Task: estimate the r²SCAN result for Zr2CoSi2 in C2/m, #12.
Answer: formation enthalpy -0.90 eV/atom

Task: estimate the PBEsol+U result for SrFe2O6 in P-31m, #162.
Answer: calculated energy gap 1.08 eV

Q: What does r²SCAN+U give for ZnMnF5 in C2/c, #15?
A: The % change in a per 1% change in cell volume is 0.29, the per cent change in b-axis length for a unit-cell volume change of 1 per cent is 0.24 and the Δc/c_0 in percent at a ΔV/V_0 of 1% is 0.45.

Task: estimate the r²SCAN+rVV10 result for NbSe3 in P21/m, #11.
Answer: shear modulus G 27 GPa and Young's modulus 68 GPa
Experiment gives NbSe3 (P21/m) a Young's modulus of 250 GPa (298 K, along chain axis, vibrating reed).

Q: What does r²SCAN give for LaPtZn3 in Cmcm?
A: The CIE 1976 lightness is 82, the a* is 0.00, the color parameter b* is 8 and the metric chroma C*_ab is 8.

Task: estimate the PBEsol result for the (012) surface of Hf4BN2 in Cmcm.
Answer: surface formation energy 2.25 J m⁻²

Q: What does r²SCAN+rVV10 give for In2SnGeTe4 in P2/m, #10 (remark: metallic, and in good metals electrons carry most of the heat)?
A: The B/G ratio is 2.47, the longitudinal elastic wave velocity (v_l) is 3.40 km/s, the transverse speed of sound is 1.75 km/s, the average speed of sound is 1.95 km/s, the Θ_D is 189 K and the κ_L,min is 0.40 W/m-K.

Q: What does r²SCAN+rVV10 give for C12H15ClN2O2S in P-1, #2?
A: The elastic stiffness constant C44 is 7.3 GPa, the elastic stiffness constant C55 is 7.7 GPa, the elastic stiffness constant C66 is 4.8 GPa, the elastic stiffness constant C14 is -1.5 GPa, the elastic stiffness constant C15 is -1.4 GPa and the elastic stiffness constant C16 is -0.8 GPa.